At the AM05 level, antiperovskite Sr3NSb (space group Pm-3m) shows a volume of 27.4 Å³ per atom.
According to DFT (r2SCAN), Sc3Ni2Al4 (space group P-6) has a volume of 16.6 Å³ per atom.